Simulation summary

With r²SCAN+rVV10 shifted to the HSE06 gap, we obtain for Cs2KCa2Cl7 (No. 139) an energy at which direct absorption first reaches 1 per micrometre of 6.62 eV, a calculated onset–gap separation (E_onset − E_gap) of 0.23 eV, an energy at which direct absorption first reaches 10 per micrometre of 7.32 eV, an α at 589 nm (direct transitions only) of 0.00 per μm and a limiting efficiency of a 0.5-micrometre-thick solar cell based on the direct absorption spectrum of 0.0 %.

Calculations on valence-band holes in Ruddlesden–Popper Sr4Ti3O10 with HSE06 + spin-orbit coupling yield a (PF/τ)_max (300 K) of 19 ×10¹⁰ W/(m K² s), a (PF/τ)_max (600 K) of 35 ×10¹⁰ W/(m K² s) and a (PF/τ)_max (900 K) of 47 ×10¹⁰ W/(m K² s).

Calculations on Zr5Fe4Rh (P4/mmm) with r2SCAN meta-GGA yield an electronic DOS at the Fermi energy of 0.73 per eV per atom.

With vdW-DF-C09, we obtain for BaLaCuO4 (No. 42) an average DOS within approximately ±0.4 eV of the Fermi level of 0.281 states/eV per atom.

Calculations on antifluorite Be2C with r2SCAN meta-GGA yield an atomization energy per atom of 5.35 eV atom⁻¹. Experimentally, Be2C (Fm-3m) has a cohesive energy of 5.12 eV per atom (cubic, atomization energy from thermochemical data at 298 K).

Calculations on Ti3Mo2Ir (No. 65) with r2SCAN meta-GGA yield an ε″ (interband, 0.5 eV) of 74, an ε″ (interband, 0.75 eV) of 47, an ε″ (interband, 1 eV) of 32, an ε″ (interband, 1.25 eV) of 19, an ε″ (interband, 1.5 eV) of 24 and an ε″ (interband, 2 eV) of 27.

Calculations on Nd2PdPb (No. 62) with r2SCAN meta-GGA yield a formation energy from the elements of -0.78 eV atom⁻¹.

Calculations on C6H6IN (No. 11) with PET-MAD-S 1.6+D3(BJ) (machine-learned potential) yield a mean atomic volume of 11.7 Å³ per atom.